First-principles data

compound; symmetry; functional; E_hull [meV atom⁻¹]; cohesive energy per atom [eV/atom]; D_calc [g/cm³]; energy of formation including the spin-orbit interaction [eV/atom]
Ra3Si6O9N4; P3; r2SCAN meta-GGA; 0.0; 6.10; 5.39; -2.593